Computed values

Se on Ta's site in amorphous Ta2O5 (mean over sites) was studied in HSE06 (remark: this method failed its lab check; a learned potential made the glass), where its effective Hubbard correlation energy U of the defect in the 0 charge state equals -1.50 eV. Within r²SCAN, SrAu2Ga5 [Immm] is found to have a density of states at the Fermi energy including spin-orbit interaction of 0.31 per eV per atom. Ni4IrCu [C2/m] was studied in r²SCAN with spin–orbit coupling, where its spin magnetization equals 0.55 T. FeCo2Sn [P4/mmm] (-1.6% (001) biaxial strain) was studied in r²SCAN, where its volume per atom equals 13.2 A^3/atom. BaZn2O3 [Immm] was studied in r²SCAN, where its LTC in the direction of easiest heat flow at 300 K from the phonon Boltzmann equation at the r2SCAN level equals 4.32 W/mK. Within r²SCAN+rVV10, ThGeS4 [I4_1/amd] is found to have a volume per atom of 25.6 A^3/atom. Within r²SCAN+rVV10, BaGe3Se4 [Pm] is found to have an elastic stiffness C11 of 44.6 GPa, an elastic stiffness C12 of 26.9 GPa, an elastic stiffness C13 of 20.9 GPa, an elastic stiffness C22 of 68.1 GPa, an elastic stiffness C23 of 17.6 GPa and an elastic stiffness C33 of 60.2 GPa. YIrIn4Ga [P4/mmm] was studied in r²SCAN, where its volume per atom equals 22.1 A^3/atom.